## WMn5Al6Si6 [P4mm]
r2SCAN results
total magnetic moment: 0.00 μB per formula unit

## CaTiTa2V2Co2Ru3Sb6 [P3m1]
PBEsol results
total magnetic moment: 0.00 μB per formula unit

## CoAsO4 [P3121]
HSE06 results
total magnetic moment: 1.33 μB per formula unit

## Ca4AuCd3 [Pmm2]
r2SCAN results
total magnetic moment: 0.00 μB per formula unit

## VMoS4F [P1]
r2SCAN+rVV10 results
remark: the magnetic order is undecided
total magnetic moment: 0.87 μB per formula unit

## CaCd2As2 [P-3m1]
HSEsol results
total magnetic moment: 0.00 μB per formula unit

## YFe4B4 [P42/n]
r2SCAN results
total magnetic moment: 0.00 μB per formula unit

## Ag2MgTe2 [P-3m1]
r2SCAN+rVV10 results
total magnetic moment: 0.00 μB per formula unit

## Ba3Te4 [Immm]
PBE results
total magnetic moment: 0.00 μB per formula unit

## Ag2PdCoF6 [P-1]
r2SCAN results
remark: other calculations of this phase find no net moment
total magnetic moment: 3.0 μB per formula unit

## CoCu [Pm-3m]
LDA results
remark: another spin order may be lower
total magnetic moment: 1.40 μB per formula unit

## Li3NdC [P4mm]
r2SCAN+rVV10 results
remark: 4f moments left out
total magnetic moment: 0.00 μB per formula unit